Calculated properties

Task: estimate the an estimate of Ce³⁺'s light (r2SCAN+U ΔSCF and a learned potential's force constants) result for BaMg3GeN4 (P-1).
Answer: estimated Stokes shift of Ce³⁺ 0.14 eV and estimated width of each of Ce³⁺'s two emission bands at 300 K 154 meV

Q: What does an estimate of Ce³⁺'s light (r2SCAN+U ΔSCF and a learned potential's force constants) give for AlLaBr6 (C2/c)?
A: The estimated Stokes shift of Ce³⁺ is 0.11 eV and the estimated width of each of Ce³⁺'s two emission bands at 300 K is 128 meV.